Co1 Ga1 Ge1 (F-43m) by PBEsol+DMFT => electronic specific-heat coefficient γ 5.577 mJ/(mol K²)
Co3 Sn4 (R-3m), (0001) surface plane, 8.8 Å slab by PBEsol+DMFT => electronic specific-heat coefficient γ 19.397 mJ/(mol K²)
Pd9NiIn2 (P4/mmm) by PBEsol+DMFT => electronic specific-heat coefficient γ 30.35 mJ/(mol K²)
Co3 Ru1 (P-6m2), (11-20) surface plane, 7.7 Å slab by PBEsol+DMFT => electronic specific-heat coefficient γ 71.32 mJ/(mol K²)
N4 Ta1 Ti2 Zr1 (Pmm2) by PBEsol+DMFT => electronic specific-heat coefficient γ 9.016 mJ/(mol K²)
Ca1 Fe2 Si2 (I4/mmm), (101) surface plane, 3.6 Å slab by PBEsol+DMFT => electronic specific-heat coefficient γ 92.50 mJ/(mol K²)
Ni1 Se1 Y1 (Amm2) by PBEsol+DMFT => electronic specific-heat coefficient γ 5.052 mJ/(mol K²)
C2 Cr1 Ta1 V1 (R3m) by PBEsol+DMFT => electronic specific-heat coefficient γ 10.595 mJ/(mol K²)
Ir1 Nb1 Ta2 (P4/mmm) by PBEsol+DMFT => electronic specific-heat coefficient γ 7.108 mJ/(mol K²)
Nb1 O6 Sr2 Ti1 (Fm-3m) by PBEsol+DMFT => electronic specific-heat coefficient γ 8.19 mJ/(mol K²)
Ni1 O2 (Fm-3m) by PBEsol+DMFT => electronic specific-heat coefficient γ 8.181 mJ/(mol K²)
TiVO4 (C2221) by PBEsol+DMFT => electronic specific-heat coefficient γ 97.32 mJ/(mol K²)
Al1 C1 Ti3 (R-3m) by PBEsol+DMFT => electronic specific-heat coefficient γ 7.930 mJ/(mol K²)
Nb4 Zn1 (Fmmm) by PBEsol+DMFT => electronic specific-heat coefficient γ 11.450 mJ/(mol K²)
Mo2 S8 Ti1 W1 (P-6m2) by PBEsol+DMFT => electronic specific-heat coefficient γ 2.35 mJ/(mol K²)
Ba3 Mn1 N3 (P6_3/m) by PBEsol+DMFT => electronic specific-heat coefficient γ 31.997 mJ/(mol K²)
ordered W0.5Mo0.5Rh (P4/mmm) by PBEsol+DMFT => electronic specific-heat coefficient γ 2.476 mJ/(mol K²)
Ba2CoGa (R3m), +1% uniaxial strain along [11-20], other dimensions held by PBEsol+DMFT => electronic specific-heat coefficient γ 11.916 mJ/(mol K²)
Ni1 Pt6 Ru1 (P4/mmm) by PBEsol+DMFT => electronic specific-heat coefficient γ 42.096 mJ/(mol K²)
Co1 Ni1 Pt2 (P4/mmm) by PBEsol+DMFT => electronic specific-heat coefficient γ 78.76 mJ/(mol K²)
Co3 Nb2 Ru7 (Pm) by PBEsol+DMFT => electronic specific-heat coefficient γ 38.45 mJ/(mol K²)
Co1 La2 Ru3 (R-3m) by PBEsol+DMFT => electronic specific-heat coefficient γ 26.118 mJ/(mol K²)
FeAlGe (P4/nmm) by PBEsol+DMFT => electronic specific-heat coefficient γ 5.190 mJ/(mol K²)
N1 Ni8 (Fm-3m) by PBEsol+DMFT => electronic specific-heat coefficient γ 86.211 mJ/(mol K²)